Calculated properties

ordered Bi2Se0.5S2.5 (No. 12), conduction-band electrons | r2SCAN + spin-orbit coupling (remark: The undoped crystal's own electrons and holes change the coefficient by 10 μV/K or more up to 10¹⁸ per cm³ at 300 K, up to 10¹⁹ at 600 K and up to 10²⁰ at 900 K, and the second set's often at heavier doping and lower temperature too. Those values hang on the gap, and on giving electrons and holes the same relaxation time. r2SCAN usually makes a gap too narrow. HSE06 gives these bands a gap of 0.44 eV) | highest power factor over relaxation time (300 K) 7.3 ×10¹⁰ W/(m K² s) | highest power factor over relaxation time (600 K) 20 ×10¹⁰ W/(m K² s) | highest power factor over relaxation time (900 K) 31 ×10¹⁰ W/(m K² s)
rock-salt BaO (No. 225), conduction-band electrons | HSE06 + spin-orbit coupling | highest power factor over relaxation time (300 K) 11 ×10¹⁰ W/(m K² s) | highest power factor over relaxation time (600 K) 30 ×10¹⁰ W/(m K² s) | highest power factor over relaxation time (900 K) 54 ×10¹⁰ W/(m K² s)
RbPO2F2 (No. 62), conduction-band electrons | r2SCAN + spin-orbit coupling | highest power factor over relaxation time (300 K) 3.1 ×10¹⁰ W/(m K² s) | highest power factor over relaxation time (600 K) 8.5 ×10¹⁰ W/(m K² s) | highest power factor over relaxation time (900 K) 16 ×10¹⁰ W/(m K² s)
SrB12H12 (No. 159), conduction-band electrons | r2SCAN + spin-orbit coupling | highest power factor over relaxation time (600 K) 19 ×10¹⁰ W/(m K² s) | highest power factor over relaxation time (900 K) 24 ×10¹⁰ W/(m K² s)
InNaK2P2 (No. 72), p-type conduction | HSE06 + spin-orbit coupling | highest power factor over relaxation time (300 K) 9.3 ×10¹⁰ W/(m K² s) | highest power factor over relaxation time (600 K) 21 ×10¹⁰ W/(m K² s) | highest power factor over relaxation time (900 K) 27 ×10¹⁰ W/(m K² s)
GaNbO4 (Pnc2), electrons | HSE06 + spin-orbit coupling | highest power factor over relaxation time (300 K) 27 ×10¹⁰ W/(m K² s) | highest power factor over relaxation time (600 K) 33 ×10¹⁰ W/(m K² s) | highest power factor over relaxation time (900 K) 31 ×10¹⁰ W/(m K² s)
HgAg2SiSeS3 (No. 8), conduction-band electrons | HSE06 + spin-orbit coupling | highest power factor over relaxation time (with a coefficient of at least 100 microvolt per K, 600 K) 5.0 ×10¹⁰ W/(m K² s) | highest power factor over relaxation time (with a coefficient of at least 100 microvolt per K, 900 K) 11 ×10¹⁰ W/(m K² s)
ordered BaZr0.25Ti0.75O3 (No. 107), p-type conduction | r2SCAN + spin-orbit coupling | highest power factor over relaxation time (300 K) 13 ×10¹⁰ W/(m K² s) | highest power factor over relaxation time (600 K) 30 ×10¹⁰ W/(m K² s) | highest power factor over relaxation time (900 K) 44 ×10¹⁰ W/(m K² s)
Al2GeO4 (Ama2), holes | HSE06 + spin-orbit coupling | highest power factor over relaxation time (300 K) 11 ×10¹⁰ W/(m K² s) | highest power factor over relaxation time (600 K) 18 ×10¹⁰ W/(m K² s) | highest power factor over relaxation time (900 K) 21 ×10¹⁰ W/(m K² s)
BiScTe3 (R3m), holes | HSE06 + spin-orbit coupling | highest power factor over relaxation time (with a coefficient of at least 100 microvolt per K, 600 K) 15 ×10¹⁰ W/(m K² s)
BiTeSe (No. 12), conduction-band electrons | r2SCAN + spin-orbit coupling (remark: The undoped crystal's own electrons and holes change the coefficient by 10 μV/K or more up to 10¹⁸ per cm³ at 300 K, up to 10¹⁹ at 600 K and up to 10²⁰ at 900 K, and the second set's often at heavier doping and lower temperature too. Those values hang on the gap, and on giving electrons and holes the same relaxation time. r2SCAN usually makes a gap too narrow. HSE06 gives these bands a gap of 0.33 eV) | highest power factor over relaxation time (300 K) 19 ×10¹⁰ W/(m K² s) | highest power factor over relaxation time (600 K) 46 ×10¹⁰ W/(m K² s) | highest power factor over relaxation time (900 K) 77 ×10¹⁰ W/(m K² s)
Cu3VO4 (I-42m), holes | r2SCAN + spin-orbit coupling (remark: The undoped crystal's own electrons and holes change the coefficient by 10 μV/K or more up to 10²⁰ per cm³ at 600 K and up to 10²⁰ at 900 K, and the second set's often at heavier doping and lower temperature too. Those values, of which some even have their sign reversed, hang on the gap, and on giving electrons and holes the same relaxation time. r2SCAN usually makes a gap too narrow. HSE06 gives these bands a gap of 1.79 eV) | highest power factor over relaxation time (300 K) 19 ×10¹⁰ W/(m K² s) | highest power factor over relaxation time (600 K) 25 ×10¹⁰ W/(m K² s) | highest power factor over relaxation time (900 K) 23 ×10¹⁰ W/(m K² s)
DyCuSn (P63mc), electrons | HSE06 | highest power factor over relaxation time (300 K) 1.6 ×10¹⁰ W/(m K² s) | highest power factor over relaxation time (600 K) 5.9 ×10¹⁰ W/(m K² s) | highest power factor over relaxation time (900 K) 12 ×10¹⁰ W/(m K² s)
HfCuTlSe3 (No. 63), conduction-band electrons | r2SCAN + spin-orbit coupling (remark: The undoped crystal's own electrons and holes change the coefficient by 10 μV/K or more up to 10¹⁸ per cm³ at 600 K and up to 10¹⁹ at 900 K, and the second set's often at heavier doping and lower temperature too. Those values hang on the gap, and on giving electrons and holes the same relaxation time. r2SCAN usually makes a gap too narrow. HSE06 gives these bands a gap of 1.19 eV) | highest power factor over relaxation time (300 K) 28 ×10¹⁰ W/(m K² s) | highest power factor over relaxation time (600 K) 52 ×10¹⁰ W/(m K² s) | highest power factor over relaxation time (900 K) 68 ×10¹⁰ W/(m K² s)
Tb2O2S (No. 164), conduction-band electrons | HSE06 | highest power factor over relaxation time (300 K) 6.5 ×10¹⁰ W/(m K² s) | highest power factor over relaxation time (600 K) 20 ×10¹⁰ W/(m K² s) | highest power factor over relaxation time (900 K) 40 ×10¹⁰ W/(m K² s)
LaYO3 (Imma), holes | r2SCAN + spin-orbit coupling | highest power factor over relaxation time (300 K) 13 ×10¹⁰ W/(m K² s) | highest power factor over relaxation time (600 K) 26 ×10¹⁰ W/(m K² s) | highest power factor over relaxation time (900 K) 32 ×10¹⁰ W/(m K² s)
Mo2La2O9 (No. 1), conduction-band electrons | r2SCAN + spin-orbit coupling (remark: The electrons are so heavy that they may hop rather than move in bands, which the calculation assumes) | highest power factor over relaxation time (300 K) 6.2 ×10¹⁰ W/(m K² s) | highest power factor over relaxation time (600 K) 6.4 ×10¹⁰ W/(m K² s) | highest power factor over relaxation time (900 K) 5.9 ×10¹⁰ W/(m K² s)
K(HF)(H2PO4) (P21/c), holes | HSE06 + spin-orbit coupling (remark: The holes are so heavy that they may hop rather than move in bands, which the calculation assumes) | highest power factor over relaxation time (900 K) 2.4 ×10¹⁰ W/(m K² s)
YS2 (No. 12), conduction-band electrons | HSE06 + spin-orbit coupling | highest power factor over relaxation time (with a coefficient of at least 100 microvolt per K, 300 K) 3.9 ×10¹⁰ W/(m K² s)
C2H2BrN3Zn (No. 14), conduction-band electrons | HSE06 + spin-orbit coupling | highest power factor over relaxation time (300 K) 9.1 ×10¹⁰ W/(m K² s) | highest power factor over relaxation time (600 K) 11 ×10¹⁰ W/(m K² s) | highest power factor over relaxation time (900 K) 11 ×10¹⁰ W/(m K² s)
Li4Sr3Si2N6 (C2/m), holes | r2SCAN + spin-orbit coupling | highest power factor over relaxation time (300 K) 12 ×10¹⁰ W/(m K² s) | highest power factor over relaxation time (600 K) 25 ×10¹⁰ W/(m K² s) | highest power factor over relaxation time (900 K) 35 ×10¹⁰ W/(m K² s)
beta-TeI, conduction-band electrons | r2SCAN + spin-orbit coupling (remark: The undoped crystal's own electrons and holes change the coefficient by 10 μV/K or more up to 10¹⁹ per cm³ at 900 K, and the second set's often at heavier doping and lower temperature too. Those values hang on the gap, and on giving electrons and holes the same relaxation time. r2SCAN usually makes a gap too narrow) | highest power factor over relaxation time (300 K) 9.2 ×10¹⁰ W/(m K² s) | highest power factor over relaxation time (600 K) 19 ×10¹⁰ W/(m K² s) | highest power factor over relaxation time (900 K) 28 ×10¹⁰ W/(m K² s)
Ca3SiN3F (C2/c), electrons | r2SCAN + spin-orbit coupling | highest power factor over relaxation time (with a coefficient of at least 100 microvolt per K, 300 K) 2.9 ×10¹⁰ W/(m K² s) | highest power factor over relaxation time (with a coefficient of at least 100 microvolt per K, 600 K) 7.7 ×10¹⁰ W/(m K² s)
C2H6N4NaO4P (C2/c), holes | r2SCAN + spin-orbit coupling (remark: The holes are so heavy that they may hop rather than move in bands, which the calculation assumes) | highest power factor over relaxation time (300 K) 6.6 ×10¹⁰ W/(m K² s) | highest power factor over relaxation time (600 K) 6.6 ×10¹⁰ W/(m K² s) | highest power factor over relaxation time (900 K) 6.5 ×10¹⁰ W/(m K² s)
Lu2Ba2O5 (No. 123), conduction-band electrons | HSE06 + spin-orbit coupling | highest power factor over relaxation time (300 K) 3.4 ×10¹⁰ W/(m K² s) | highest power factor over relaxation time (600 K) 9.3 ×10¹⁰ W/(m K² s) | highest power factor over relaxation time (900 K) 17 ×10¹⁰ W/(m K² s)
CdNaAs (No. 62), p-type conduction | r2SCAN + spin-orbit coupling (remark: The undoped crystal's own electrons and holes change the coefficient by 10 μV/K or more up to 10¹⁹ per cm³ at 300 K, up to 10¹⁹ at 600 K and up to 10²⁰ at 900 K, and the second set's often at heavier doping and lower temperature too. Those values, of which some even have their sign reversed, hang on the gap, and on giving electrons and holes the same relaxation time. r2SCAN can close a real gap. HSE06 gives these bands a gap of 0.14 eV) | highest power factor over relaxation time (900 K) 36 ×10¹⁰ W/(m K² s)
TaIrO4 (No. 109), p-type conduction | HSE06 + spin-orbit coupling | highest power factor over relaxation time (300 K) 9.9 ×10¹⁰ W/(m K² s) | highest power factor over relaxation time (600 K) 21 ×10¹⁰ W/(m K² s) | highest power factor over relaxation time (900 K) 27 ×10¹⁰ W/(m K² s)
CdAg2SiTe4 (No. 121), conduction-band electrons | HSE06 + spin-orbit coupling | highest power factor over relaxation time (with a coefficient of at least 100 microvolt per K, 300 K) 1.3 ×10¹⁰ W/(m K² s) | highest power factor over relaxation time (with a coefficient of at least 100 microvolt per K, 600 K) 13 ×10¹⁰ W/(m K² s)
Ba2LiB5O10 (No. 11), conduction-band electrons | r2SCAN + spin-orbit coupling | highest power factor over relaxation time (300 K) 3.6 ×10¹⁰ W/(m K² s) | highest power factor over relaxation time (600 K) 10 ×10¹⁰ W/(m K² s) | highest power factor over relaxation time (900 K) 18 ×10¹⁰ W/(m K² s)
HgCs2Se2 (No. 55), conduction-band electrons | r2SCAN + spin-orbit coupling | highest power factor over relaxation time (300 K) 6.3 ×10¹⁰ W/(m K² s) | highest power factor over relaxation time (600 K) 15 ×10¹⁰ W/(m K² s) | highest power factor over relaxation time (900 K) 23 ×10¹⁰ W/(m K² s)
ZnInON (Pmc21), electrons | HSE06 + spin-orbit coupling | highest power factor over relaxation time (300 K) 1.4 ×10¹⁰ W/(m K² s) | highest power factor over relaxation time (600 K) 4.0 ×10¹⁰ W/(m K² s) | highest power factor over relaxation time (900 K) 7.2 ×10¹⁰ W/(m K² s)
H5As3O10 (No. 2), conduction-band electrons | r2SCAN + spin-orbit coupling | highest power factor over relaxation time (300 K) 3.0 ×10¹⁰ W/(m K² s) | highest power factor over relaxation time (600 K) 8.2 ×10¹⁰ W/(m K² s) | highest power factor over relaxation time (900 K) 14 ×10¹⁰ W/(m K² s)